Computed values

## Mn3 Pt1 in P4̄m2
DFT (r2SCAN) results
thermal pressure slope ∂P_th/∂T along a at 300 K: 4.5 MPa/K
thermal pressure slope ∂P_th/∂T along b at 300 K: 4.5 MPa/K
c-axis thermal pressure coefficient at 300 K: 4.9 MPa/K

## Cu1 Ga1 Rh1 Zr1 in F4̄3m
DFT (r2SCAN) results
Zr 4d electron count per atom (filled states): 3.1
DOS-weighted average of E − E_F over occupied Zr 4d states: -2.74 eV
Rh 4d electron count per atom (filled states): 8.3
DOS-weighted average of E − E_F over occupied Rh 4d states: -2.76 eV
Cu 3d electron count per atom (filled states): 9.7
DOS-weighted average of E − E_F over occupied Cu 3d states: -3.45 eV

## B2 Bi1 O6 Y1 in R3̄, conduction-band electrons
r2SCAN with spin–orbit coupling results
thermopower S with 1e+18 carriers/cm³ at 300 K: -661 μV/K
thermopower S with 1e+19 carriers/cm³ at 300 K: -463 μV/K
thermopower S with 1e+20 carriers/cm³ at 300 K: -269 μV/K
thermopower S with 1e+21 carriers/cm³ at 300 K: -104 μV/K

## Al1 Ga6 Zn8 in R3̄
DFT (r2SCAN) results
Zn 3d electron count per atom (filled states): 10
DOS-weighted average of E − E_F over occupied Zn 3d states: -7.70 eV
Ga 4s electron count per atom (filled states): 1.3
DOS-weighted average of E − E_F over occupied Ga 4s states: -6.03 eV
Ga 4p electron count per atom (filled states): 2.5
DOS-weighted average of E − E_F over occupied Ga 4p states: -4.17 eV